First-principles data

## trigonal Ti6O [P-31m, trigonal]
PBEsol+DMFT results
theoretical band gap: 0.00 eV

## Ag(111) on Ti-ended CaTiO3(010) (orthorhombic perovskite structure)
r2SCAN+rVV10 results
remark: this method failed a lab check: a work of adhesion's change between two substrates
work of separation: 0.850 J/m²
work of adhesion (at most twice the metal's surface energy): 0.853 J/m²
contact angle: 108 degrees

## tetragonal Zr5CoRhIn [P4/mmm, tetragonal]
r2SCAN results
formation energy: -0.37 eV per atom

## tetragonal Rb2Mg2AsBi [P4mm, tetragonal]
r2SCAN results
hole mass (harmonic mean over directions): 0.502 m_e

## KMnH2BP2O9 [P21/c]
HSE06 results
theoretical band gap: 5.68 eV

## Os(0001)/Ca-terminated CaZrO3(010) interface
r2SCAN+rVV10 results
spacing: 2.37 Å

## AgBi2VO6 [R3]
r2SCAN results
remark: without LO-TO splitting
highest zone-center phonon: 721 cm⁻¹

## HgCd2S3 [Cc]
a calculation of effective masses (r2SCAN on HSE06's structure, without spin-orbit coupling) results
density-of-states mass of the electrons: 0.11 mₑ
density-of-states mass of the holes: 1.95 mₑ
mean hole mass: 0.85 mₑ
electrons' least distance to the next band, among the states near their edge: 1.73 eV
electron mass in the lightest direction: 0.12 mₑ
electron mass in the heaviest direction: 0.12 mₑ

## tetragonal Cu2AlBSe4 [I-4, tetragonal], -1.5% [001] uniaxial strain
r2SCAN results
lowest optical phonon at the zone centre (negative if imaginary): 67.37 cm⁻¹

## monoclinic HgAl2PbBr4 [C2/m, monoclinic], in the unit cell of HgTl2PbBr4
optB86b-vdW results
density of states within about 0.2 eV of the Fermi level: 0.110 states/eV per atom

## tetragonal Ba2Mg3InGe4 [P-4m2, tetragonal]
r2SCAN results
mean interband ε2 from 800 to 2500 nm: 7.9

## ZrSe2/PtSeTe vdW heterojunction
r2SCAN+rVV10 results
remark: unreliable, as it has next to no gap
binding energy: 14.76 meV/Å²
spacing: 3.572 Å
interface dipole: 0.258 eV

## rhombohedral Y3IrO6 [R-3, rhombohedral], temperature: 600 K
r2SCAN results
median free path (heat carriers): 29 nm
median speed (heat carriers): 2.9 km/s
median lifetime (heat carriers): 9.2 ps

## monoclinic Cu2CdGeTe3S [Cm, monoclinic], Sb replacing Ge
HSE06 results
transition level above valence band (+1/0): 0.59 eV
transition level below conduction band (+1/0): 0.16 eV

## rhombohedral NiMn2V3(PO4)6 [R3, rhombohedral]
r2SCAN+U results
electrons per atom (filled shells, P 3p): 1.0
band centre from the valence band top (filled shells, P 3p): -6.02 eV
electrons per atom (filled shells, O 2p): 5.0
band centre from the valence band top (filled shells, O 2p): -3.85 eV

## monoclinic RbKCuAs [P21/m, monoclinic]
r2SCAN+rVV10 results
energy above hull: 0.0 meV/atom
cohesive energy: 2.67 eV/atom
density: 3.83 g/cm³

## hexagonal MgCo5 [P-62m, hexagonal], in the unit cell of MgRh5
HSEsol results
remark: doubtful: a control may not isolate what it is meant to, or may not be quite as described
largest spin moment on one atom: 2.179 μB

## delafossite copper scandium oxide [R-3m, rhombohedral]
r2SCAN results
magnetic moment: 0.00 μB per atom

## cubic La4Ir2F [Fd-3m, cubic]
r2SCAN results
volume: 28.9 Å³ per atom

## orthorhombic LiTlPbO4 [Imma, orthorhombic]
r2SCAN results
energy above hull: 24 meV/atom
cohesive energy: 3.69 eV/atom
density: 7.98 g/cm³
formation energy with spin-orbit coupling: -1.093 eV/atom

## antiperovskite Rb3AuO [Pm-3m], holes
r2SCAN + SOC results
remark: The undoped crystal's own electrons and holes change the coefficient by 10 μV/K or more up to 10¹⁹ per cm³ at 300 K, up to 10²⁰ at 600 K and up to 10²¹ at 900 K, and the second set's often at heavier doping and lower temperature too. Those values, of which some even have their sign reversed, hang on the gap, and on giving electrons and holes the same relaxation time. r2SCAN usually makes a gap too narrow. HSE06 gives these bands a gap of 0.94 eV
Seebeck coefficient at 600 K (doping 1e+18 per cm³): -93 μV/K
Seebeck coefficient at 600 K (doping 1e+19 per cm³): -64 μV/K
Seebeck coefficient at 600 K (doping 1e+20 per cm³): 208 μV/K
Seebeck coefficient at 600 K (doping 1e+21 per cm³): 225 μV/K

## (20-21) hexagonal Sc3S2 surface [P63mc, hexagonal]
r2SCAN+rVV10 results
surface energy: 1.14 J/m²

## monoclinic ordered ZnS0.25Se0.75 [Pm, monoclinic]
r2SCAN results
volume: 21.9 Å³ per atom

## monoclinic Rb3Sr2BiO6 [C2/m, monoclinic]
r2SCAN results
electrons per atom (filled shells, O 2p): 5.2
band centre from the valence band top (filled shells, O 2p): -0.90 eV

## (11-20) trigonal SrCaZn2Sn2 surface [P3m1, trigonal], 7.0 Å thick layer
PBEsol results
surface energy: 0.85 J/m²

## monoclinic Na2CeYTe4 [P2/m, monoclinic]
r2SCAN+rVV10 results
magnetic moment: 0.00 μB per atom

## monoclinic HgPuO2(TeO3)2 [C2/m, monoclinic]
r2SCAN+rVV10 results
volume: 15.6 Å³ per atom

## rhombohedral Ni2InSbO6 [R3, rhombohedral]
r2SCAN+U results
vibrational free energy (50 K): 67 meV/atom
vibrational free energy (100 K): 66 meV/atom
vibrational free energy (200 K): 59 meV/atom
vibrational free energy (298 K): 44 meV/atom
vibrational free energy (600 K): -38 meV/atom
vibrational free energy (1000 K): -202 meV/atom

## trigonal SrAgPdF6 [P-31c, trigonal]
r2SCAN results
mean Bader basin volume (Ag): 18.6 Å³
mean Bader basin volume (Sr): 17.8 Å³
mean Bader basin volume (Pd): 13.1 Å³
mean Bader basin volume (F): 14.2 Å³

## monoclinic In2Al2PSb2As [C2, monoclinic]
PBEsol results
remark: without LO-TO splitting
highest zone-center phonon: 384 cm⁻¹

## monoclinic MnMo6Te6 [C2/m, monoclinic]
r2SCAN+rVV10 results
mean Bader basin volume (Mn): 14.1 Å³
mean Bader basin volume (Mo): 15.2 Å³
mean Bader basin volume (Te): 36.4 Å³

## V2O3(SeO4)2 [C2/c], N on O's site, site 8f at 0.24 0.15 0.28
r2SCAN with HSE06 band edges results
remark: further charges may be stable
transition level above valence band (+1/0): 2.42 eV
transition level below conduction band (+1/0): 1.32 eV